Simulation summary

* Pt5Pa (space group F-43m), (100) facet, top layer a half layer of Pt, then 2 Pt: r2SCAN tensile surface stress τ averaged over in-plane directions 1.2 N/m
* Pd4LaSb (space group Cmmm), (010) facet, top layer a half layer of LaSb, then Pd: r2SCAN tensile surface stress τ averaged over in-plane directions 1.4 N/m
* Co3N (space group P6322), (0001) surface, ending in half a plane of N over 3 Co: r2SCAN tensile surface stress τ averaged over in-plane directions 2.0 N/m
* ScPdZn (space group Cmcm), (010) surface, ending in half a plane of Zn over Pd: r2SCAN tensile surface stress τ averaged over in-plane directions 0.7 N/m